compound & symmetry & functional & enthalpy of formation [eV per atom] \\
\hline
Sc2ZrO5 & No. 14 & r²SCAN & -3.79 \\